Computed values

r2SCAN predicts that ScCu₂GdO₂Se₂ (#99) has a maximum integrated spin magnetization within an atomic sphere of 6.84 μB. r2SCAN+U predicts that potassium copper phosphate (#61) has a maximum integrated spin magnetization within an atomic sphere of 0.70 μB and a stabilization energy of the best altermagnetic state over the best competing magnetic state of -1.1 meV per magnetic atom. r2SCAN+U+rVV10 predicts that Ag2MnBr5 (Cm) has a maximum integrated spin magnetization within an atomic sphere of 4.47 μB. r2SCAN gives Hf2Ti3Ga4 (P21/c) a maximum integrated spin magnetization within an atomic sphere of 0.89 μB and a stabilization energy of the best altermagnetic state over the best competing magnetic state of -62 meV per magnetic atom. r2SCAN gives PaNi₂Na₂S₄ (#12) a maximum integrated spin magnetization within an atomic sphere of 0.30 μB. r2SCAN gives CrTiVS4 (Cm) a maximum integrated spin magnetization within an atomic sphere of 2.61 μB. r2SCAN gives RuAgO₃ (#167) a maximum integrated spin magnetization within an atomic sphere of 1.35 μB and a stabilization energy of the best altermagnetic state over the best competing magnetic state of -98 meV per magnetic atom. r2SCAN+rVV10 predicts that VFe₂S₃ (#11) has a maximum integrated spin magnetization within an atomic sphere of 2.94 μB. r2SCAN predicts that Al₂Pd₃Ti (#123) has a maximum integrated spin magnetization within an atomic sphere of 0.76 μB. r2SCAN+U predicts that VAlO₃ (#11) has a maximum integrated spin magnetization within an atomic sphere of 1.55 μB. r2SCAN gives Zn4FeSe5 (Cm) a maximum integrated spin magnetization within an atomic sphere of 3.32 μB. r2SCAN gives PtPdAgO₄ (#74) a maximum integrated spin magnetization within an atomic sphere of 0.51 μB and a stabilization energy of the best altermagnetic state over the best competing magnetic state of -12 meV per magnetic atom. r2SCAN gives MnY₃S₆ (#36) a maximum integrated spin magnetization within an atomic sphere of 3.57 μB and a stabilization energy of the best altermagnetic state over the best competing magnetic state of -2.1 meV per magnetic atom. r2SCAN+U gives VMnO₃ (#2) a maximum integrated spin magnetization within an atomic sphere of 4.07 μB. r2SCAN gives SnFe₂CrC (#12) a maximum integrated spin magnetization within an atomic sphere of 2.40 μB. r2SCAN predicts that TcVNaS₃ (#2) has a maximum integrated spin magnetization within an atomic sphere of 1.69 μB. r2SCAN predicts that NpCa₂Li₃S₆ (#12) has a maximum integrated spin magnetization within an atomic sphere of 2.37 μB. r2SCAN gives Cr2OSe (P21/m) a maximum integrated spin magnetization within an atomic sphere of 3.06 μB and a stabilization energy of the best altermagnetic state over the best competing magnetic state of -27 meV per magnetic atom. r2SCAN+rVV10 gives FrOsCl6 (C2/c) a maximum integrated spin magnetization within an atomic sphere of 1.62 μB and a stabilization energy of the best altermagnetic state over the best competing magnetic state of -9.7 meV per magnetic atom. r2SCAN gives Rh₈CoFe₂ (#12) a maximum integrated spin magnetization within an atomic sphere of 3.29 μB. r2SCAN predicts that RhLiK₃O₄ (#15) has a maximum integrated spin magnetization within an atomic sphere of 1.34 μB and a stabilization energy of the best altermagnetic state over the best competing magnetic state of -0.8 meV per magnetic atom. r2SCAN+U+rVV10 gives WCsOBr₄ (#5) a maximum integrated spin magnetization within an atomic sphere of 0.35 μB. r2SCAN+U gives Sr3PbNiO6 (R-3c) a maximum integrated spin magnetization within an atomic sphere of 1.66 μB and a stabilization energy of the best altermagnetic state over the best competing magnetic state of -0.3 meV per magnetic atom. r2SCAN gives Mo2Co3Ir3 (Amm2) a maximum integrated spin magnetization within an atomic sphere of 1.53 μB.